Calculated properties

| crystal | symmetry | theory | result |
|---|---|---|---|
| LiInW2O8 | C2/c, #15 | DFT-r2SCAN | ratio of bulk modulus to shear modulus 1.95; longitudinal speed of sound 4.79 km/s; speed of sound (transverse waves) 2.65 km/s; mean acoustic wave velocity 2.95 km/s; Debye temperature θD 388 K; theoretical minimum κL 1.1 W m⁻¹ K⁻¹ |
| InRuI6 | C2 | r²SCAN+rVV10 shifted to the HSE06 gap | long-wavelength refractive index 2.65; electronic part of the relative permittivity (εel) 7.04; index of refraction at 589 nm 2.50; zero-frequency electronic birefringence Δn(0) 0.323; double refraction for 589 nm light 0.446; optical absorption edge at 1 μm⁻¹ (direct transitions only) 1.39 eV |
| GaPSe2S2 | C2, #5 | r²SCAN+rVV10 | heat of formation -0.43 eV atom⁻¹ |
| Ta3WIr4 | Pmmm, #47 | DFT-r2SCAN | computed band gap in the presence of spin-orbit coupling 0.00 eV |